At the r2SCAN level, tetragonal Co₂Fe (I4/mmm, No. 139) shows a mean atoms-in-molecules (AIM) charge on Fe of 0.19 e and a mean atoms-in-molecules (AIM) charge on Co of -0.10 e.

At the r2SCAN level, monoclinic Ti₂Sr₅N₆ (C2/c, No. 15) shows a mean atoms-in-molecules (AIM) charge on Sr of 1.46 e, a mean atoms-in-molecules (AIM) charge on Ti of 1.87 e and a mean atoms-in-molecules (AIM) charge on N of -1.84 e.

At the r2SCAN+rVV10 level, rhombohedral Sr₂SbI (R-3m, No. 166) shows a mean atoms-in-molecules (AIM) charge on Sr of 1.44 e, a mean atoms-in-molecules (AIM) charge on Sb of -2.00 e and a mean atoms-in-molecules (AIM) charge on I of -0.88 e.

At the r2SCAN level, NiRu2Al3 (P4/mmm) shows a mean atoms-in-molecules (AIM) charge on Ni of -1.40 e, a mean atoms-in-molecules (AIM) charge on Ru of -2.30 e and a mean atoms-in-molecules (AIM) charge on Al of 2.00 e.

According to r2SCAN+rVV10, monoclinic La₆As₃P₂Se (C2/m, No. 12) has a mean atoms-in-molecules (AIM) charge on La of 1.67 e, a mean atoms-in-molecules (AIM) charge on As of -1.70 e, a mean atoms-in-molecules (AIM) charge on P of -1.77 e and a mean atoms-in-molecules (AIM) charge on Se of -1.38 e.

According to r2SCAN, ErIrSn (P-62m) has a mean atoms-in-molecules (AIM) charge on Er of 1.63 e, a mean atoms-in-molecules (AIM) charge on Ir of -1.76 e and a mean atoms-in-molecules (AIM) charge on Sn of 0.13 e.

According to r2SCAN, orthorhombic Pt₃PdSi₂ (Pmc2₁, No. 26) has a mean atoms-in-molecules (AIM) charge on Pd of -0.09 e, a mean atoms-in-molecules (AIM) charge on Pt of -0.91 e and a mean atoms-in-molecules (AIM) charge on Si of 1.41 e.

At the r2SCAN level, tetragonal In₃La₁₂Ca (P4/mmm, No. 123) shows a mean atoms-in-molecules (AIM) charge on Ca of 0.96 e, a mean atoms-in-molecules (AIM) charge on La of 0.35 e and a mean atoms-in-molecules (AIM) charge on In of -1.71 e.

At the r2SCAN+U+rVV10 level, MnF4 (Pnma) shows a mean atoms-in-molecules (AIM) charge on Mn of 2.25 e and a mean atoms-in-molecules (AIM) charge on F of -0.56 e.

At the r2SCAN+U level, orthorhombic Ti₂Mn₆Ca₈O₂₃ (Pmm2, No. 25) shows a mean atoms-in-molecules (AIM) charge on Ca of 1.63 e, a mean atoms-in-molecules (AIM) charge on Mn of 1.96 e, a mean atoms-in-molecules (AIM) charge on Ti of 2.33 e and a mean atoms-in-molecules (AIM) charge on O of -1.28 e.

At the r2SCAN+U level, orthorhombic Cr₂BiGeO₈ (Cmmm, No. 65) shows a mean atoms-in-molecules (AIM) charge on Bi of 2.67 e, a mean atoms-in-molecules (AIM) charge on Cr of 2.01 e, a mean atoms-in-molecules (AIM) charge on Ge of 2.56 e and a mean atoms-in-molecules (AIM) charge on O of -1.16 e.

At the r2SCAN level, Ta4Cu2N (Fd-3m) shows a mean atoms-in-molecules (AIM) charge on Ta of 0.89 e, a mean atoms-in-molecules (AIM) charge on Cu of -0.84 e and a mean atoms-in-molecules (AIM) charge on N of -1.88 e.

At the r2SCAN+rVV10 level, monoclinic TlSbBr₄ (C2/c, No. 15) shows a mean atoms-in-molecules (AIM) charge on Tl of 0.71 e, a mean atoms-in-molecules (AIM) charge on Sb of 1.37 e and a mean atoms-in-molecules (AIM) charge on Br of -0.52 e.

According to r2SCAN, orthorhombic Zn₃ScLa (Cmcm, No. 63) has a mean atoms-in-molecules (AIM) charge on La of 1.26 e, a mean atoms-in-molecules (AIM) charge on Sc of 1.43 e and a mean atoms-in-molecules (AIM) charge on Zn of -0.90 e.

At the r2SCAN level, CeScSi-type TiGdGe shows a mean atoms-in-molecules (AIM) charge on Gd of 1.30 e, a mean atoms-in-molecules (AIM) charge on Ti of 0.77 e and a mean atoms-in-molecules (AIM) charge on Ge of -2.07 e.

According to r2SCAN, monoclinic Sn₂MgSr₂ (C2/m, No. 12) has a mean atoms-in-molecules (AIM) charge on Sr of 1.33 e, a mean atoms-in-molecules (AIM) charge on Mg of 1.37 e and a mean atoms-in-molecules (AIM) charge on Sn of -2.02 e.

At the r2SCAN+rVV10 level, monoclinic RhTa₂Te₆ (C2/m, No. 12) shows a mean atoms-in-molecules (AIM) charge on Rh of -0.18 e, a mean atoms-in-molecules (AIM) charge on Ta of 1.17 e and a mean atoms-in-molecules (AIM) charge on Te of -0.36 e.

According to r2SCAN, hexagonal Ga₆Pd₄Y (P-6m2, No. 187) has a mean atoms-in-molecules (AIM) charge on Y of 1.78 e, a mean atoms-in-molecules (AIM) charge on Pd of -0.94 e and a mean atoms-in-molecules (AIM) charge on Ga of 0.33 e.

According to r2SCAN+rVV10, rhombohedral NpSrAs₂ (R-3m, No. 166) has a mean atoms-in-molecules (AIM) charge on Sr of 1.42 e, a mean atoms-in-molecules (AIM) charge on Np of 1.66 e and a mean atoms-in-molecules (AIM) charge on As of -1.54 e.

At the r2SCAN level, hexagonal AlNbTi (P6₃/mmc, No. 194) shows a mean atoms-in-molecules (AIM) charge on Ti of 0.93 e, a mean atoms-in-molecules (AIM) charge on Nb of -0.11 e and a mean atoms-in-molecules (AIM) charge on Al of -0.82 e.

At the r2SCAN+rVV10 level, Sr3SnS4 (Pmmm) shows a mean atoms-in-molecules (AIM) charge on Sr of 1.52 e, a mean atoms-in-molecules (AIM) charge on Sn of 1.03 e and a mean atoms-in-molecules (AIM) charge on S of -1.40 e.

According to r2SCAN, rhombohedral Be₃YAs₃ (R-3, No. 148) has a mean atoms-in-molecules (AIM) charge on Y of 1.82 e, a mean atoms-in-molecules (AIM) charge on Be of 1.57 e and a mean atoms-in-molecules (AIM) charge on As of -2.18 e.

At the r2SCAN level, tetragonal Co₄Fe (I4/m, No. 87) shows a mean atoms-in-molecules (AIM) charge on Fe of 0.26 e and a mean atoms-in-molecules (AIM) charge on Co of -0.07 e.

At the r2SCAN level, NaCeAgS3 (P21/m) shows a mean atoms-in-molecules (AIM) charge on Na of 0.87 e, a mean atoms-in-molecules (AIM) charge on Ag of 0.41 e, a mean atoms-in-molecules (AIM) charge on Ce of 1.95 e and a mean atoms-in-molecules (AIM) charge on S of -1.07 e.